| compound | symmetry | method | remark | result |
|---|---|---|---|---|
| SrGaSn | P6_3/mmc | r2SCAN | - | net moment per formula unit 0.00 μB |
| CoMg | P-6m2 | PBEsol | another spin order may be lower | net magnetic moment 1.29 μB per formula unit |
| CoPtNi2 | I-4m2 | HSE06 | - | total magnetic moment 4.23 μB per formula unit |
| NaPd4Cd8 | I4/mmm | r2SCAN | - | magnetic moment 0.00 μB/formula unit |
| LuY2Rh3Pb3 | Amm2 | r2SCAN | - | total magnetic moment per formula unit 0.00 μB |
| CrN2Se2 | C2/m | r2SCAN+rVV10 | - | magnetic moment per formula unit 0.00 μB |
| La2YO3 | C2/m | r2SCAN+rVV10 | - | magnetic moment per formula unit 0.00 μB |
| FePO | P2_1/c | r2SCAN | another spin order may be lower | magnetic moment 1.00 μB/formula unit |
| CaPr2Y2Pt2Bi | I-42m | r2SCAN | 4f moments left out | net moment per formula unit 0.27 μB |
| TmTe | Fm-3m | r2SCAN+rVV10 | 4f moments left out | net magnetic moment per formula unit 0.00 μB |
| TiV3O8 | Cm | PBE | - | magnetic moment 3.0 μB per formula unit |
| Zr3BiN | Cmcm | r2SCAN | - | magnetic moment 0.00 μB/formula unit |
| Na4TiTeSe3 | P2_1 | r2SCAN+rVV10 | - | total spin moment 0.00 μB per formula unit |
| praseodymium oxytelluride | P-3m1 | PBEsol | another spin order may be lower | net moment 4.0 μB/formula unit |
| Re2Se3Te | P-6m2 | LDA | - | magnetic moment per formula unit 0.00 μB |
| Fe13Ga3 | Amm2 | r2SCAN | - | net magnetic moment 33.8 μB/formula unit |
| Al4C2SeS | P3m1 | r2SCAN | - | magnetic moment 0.00 μB per formula unit |
| CuMgNiCoSe4 | P2_1/m | r2SCAN+rVV10 | the magnetic order is undecided | magnetic moment 2.2 μB per formula unit |
| CdI2-type VCl2 | P-3m1 | rVV10 | in its own antiferromagnetic order | total spin moment per formula unit 0.00 μB |
| GdPtSn | P-62m | r2SCAN | - | net moment per formula unit 7.2 μB |
| zinc blende aluminum antimonide | - | HSEsol | - | magnetic moment 0.00 μB/formula unit |
| Pt6Al2Si | P-62m | r2SCAN | - | total magnetic moment per formula unit 0.00 μB |
| TaNbMnRu | P4mm | r2SCAN | - | net magnetic moment 0.00 μB per formula unit |
| Cu2As | Fm-3m | r2SCAN+rVV10 | - | total spin moment per formula unit 0.00 μB |
| ZrMnSi | P4/nmm | r2SCAN+rVV10 | - | net moment per formula unit 0.00 μB |
| TlCuZrSe3 | Cmcm | r2SCAN | - | total magnetic moment 0.00 μB/formula unit |
| Cu2HgSnTe3Se | Cm | HSEsol | - | net moment 0.00 μB per formula unit |
| Hf2SnO6 | P4_2/mnm | HSE06 | - | net magnetic moment per formula unit 0.00 μB |
| MgMn2CrN4 | Pmn2_1 | r2SCAN | - | net moment 0.00 μB per formula unit |
| celsian (barium aluminosilicate) | - | HSE06 | - | net moment 0.00 μB/formula unit |
| Pd4NiAu | P4/mmm | PBEsol+SOC | doubtful; another spin order may be lower | net moment 1.80 μB/formula unit |
| Mn2Ni4HgSi | R-3m | optB88-vdW | another spin order may be lower | magnetic moment 7.62 μB/formula unit |